Calculated properties

Calculations on ErScO2Te (P21/m) with DFT (r2SCAN) yield a mean Bader basin volume V_Bader of Er of 14.0 Å3, a mean Bader basin volume V_Bader of Sc of 9.9 Å3, a mean Bader basin volume V_Bader of O of 13.3 Å3 and a mean Bader basin volume V_Bader of Te of 41.3 Å3. Calculations on Sr2RhIr3Si4 (P-4m2) with DFT (r2SCAN) yield a reflection dip wavelength λ_dip of 480 nm and a reflectivity at the bottom of the spectral dip of 45 %. With r2SCAN+U, we obtain for MgCoCr4O8 (I-4m2) (T/K = 300) a κ_lat of 48 W/mK, an isotopically pure lattice thermal conductivity of 48 W/mK, a phonon thermal conductivity κ_ph in grains of size 100 nm of 16 W/mK, a lattice contribution to the thermal diffusivity of 17 mm²/s, an isochoric volumetric heat capacity of 2.86 MJ/(m³ K) and a heat-capacity-weighted anharmonic phonon linewidth as a percentage of frequency of 0.45. Calculations on a (101)-oriented VMo2B2 surface (P4/mbm) (5.5 Å slab) with r2SCAN+SOC yield a computed E_g of 0.00 eV.